{"formula": "Cu3GeTe4", "sg": "I-42m", "xc": "r2SCAN+rVV10", "unit cell volume (16 atoms) [Å³]": 412.2}
{"formula": "TlBiO3", "sg": "Pna2_1, no. 33", "xc": "r²SCAN", "unit cell volume (Z = 4) [Å³]": 306.6}
{"formula": "CsLi2Bi", "sg": "P-3m1, no. 164", "xc": "r2SCAN+rVV10", "unit cell volume [Å³]": 255.4, "number of atoms in the cell": 8}
{"formula": "UWN4", "sg": "P4/mmm", "xc": "TM", "unit cell volume [Å³]": 65.34, "number of atoms in the cell": 6, "volume per atom [Å³]": 10.89}
{"formula": "Fe4Al11", "sg": "P-1, no. 2", "xc": "r²SCAN", "unit cell volume [Å³]": 203.4, "number of atoms in the cell": 15}
{"formula": "LuAgSn", "sg": "P-62m, no. 189", "xc": "PET-OMAD-S (machine-learned potential)", "unit cell volume (9 atoms) [Å³]": 197.5, "volume per atom [Å³]": 21.94}
{"formula": "ErPtP", "sg": "P-6m2, no. 187", "xc": "r²SCAN", "unit cell volume [Å³]": 55.53, "number of formula units Z": 1, "volume per atom [Å³]": 18.51}
{"formula": "Na3AlP2", "sg": "Ibam, no. 72", "xc": "HSE06", "unit cell volume (Z = 4) [Å³]": 537.6}
{"formula": "K2SrZn2S4", "sg": "C2/m", "xc": "HSE06", "unit cell volume [Å³]": 468.7, "number of atoms in the cell": 18}
{"formula": "B2 RhGa", "sg": "Pm-3m, no. 221", "xc": "r²SCAN", "unit cell volume [Å³]": 27.08, "number of atoms in the cell": 2, "volume per atom [Å³]": 13.54}
{"formula": "Pb2NbSnO6", "sg": "P4/mmm, no. 123", "xc": "PBE", "unit cell volume [Å³]": 141.4, "number of formula units Z": 1, "volume per atom [Å³]": 14.14}
{"formula": "InGa3Al3N7", "sg": "Cm, no. 8", "xc": "PET-OMAD-S (machine-learned potential)", "unit cell volume [Å³]": 322.1, "number of atoms in the cell": 28, "volume per atom [Å³]": 11.50}
{"formula": "ScB5N6", "sg": "Amm2, no. 38", "xc": "PBE+D3(BJ)", "unit cell volume (Z = 2) [Å³]": 229.0}
{"formula": "PdPt2CuZn2", "sg": "P4/mmm, no. 123", "xc": "r²SCAN", "unit cell volume [Å³]": 165.6, "number of formula units Z": 2}
{"formula": "NiAs-type beryllium telluride", "sg": "P6_3/mmc, no. 194", "xc": "r2SCAN+rVV10", "unit cell volume (Z = 2) [Å³]": 76.80}
{"formula": "BaPbPBr", "sg": "Pmm2, no. 25", "xc": "r²SCAN", "unit cell volume [Å³]": 178.8, "number of formula units Z": 1}
{"formula": "Al7Cr3Te14", "sg": "P-3, no. 147", "xc": "r2SCAN+rVV10", "unit cell volume (Z = 2) [Å³]": 1459, "volume per atom [Å³]": 30.39}
{"formula": "Pt7S8", "sg": "Pmmm", "xc": "r2SCAN+rVV10", "unit cell volume (15 atoms) [Å³]": 281.7}
{"formula": "calcium dioxide", "sg": "Immm, no. 71", "xc": "LDA", "unit cell volume [Å³]": 72.31, "number of atoms in the cell": 6}
{"formula": "magnesium silicon nitride", "sg": "R3m, no. 160", "xc": "r2SCAN+rVV10", "unit cell volume (hexagonal axes, Z = 3) [Å³]": 128.9, "volume per atom [Å³]": 10.74}
{"formula": "Mo", "sg": "Im-3m", "xc": "r²SCAN", "unit cell volume (2 atoms) [Å³]": 31.42, "volume per atom [Å³]": 15.71}
{"formula": "SnSi2CGe2", "sg": "Imm2, no. 44", "xc": "PBE", "unit cell volume [Å³]": 237.4, "number of atoms in the cell": 12}
{"formula": "MgZnHf2O6", "sg": "R3, no. 146", "xc": "PBE", "unit cell volume (hexagonal axes) [Å³]": 351.5, "number of formula units Z": 3}
{"formula": "La8AuZn2", "sg": "C2/m, no. 12", "xc": "PET-OMAD-S (machine-learned potential)", "unit cell volume (Z = 2) [Å³]": 636.9, "volume per atom [Å³]": 28.95}